Simulation summary

At the r2SCAN meta-GGA level, B2 AlFe (remark: doubtful: it relaxed to a cell whose proportions differ from the given one's by over 8%) shows a cell volume V of 24.98 Å³ and a number of atoms in the cell of 2.
According to MACE-MPA-0 (machine-learned potential), Al4InSb5 [No. 119] has a cell volume V of 620.7 Å³, a number of formula units Z of 2 and a volume per atom of 31.03 Å³.
At the PET-OMAD-S (machine-learned potential) level, orthorhombic MgSiN2 [Pna21] shows a cell volume V (Z = 4) of 170.8 Å³ and a volume per atom of 10.67 Å³.
At the DFT-LDA level, O3PbZr [No. 99] shows a cell volume V of 70.08 Å³, a number of atoms in the cell of 5 and a volume per atom of 14.02 Å³.